{"formula": "Pu₂OSeBr₂", "sg": "Pmc2₁, no. 26", "xc": "r2SCAN+rVV10", "site moments (O) [μB]": -0.08, "site moments (Se) [μB]": -0.08}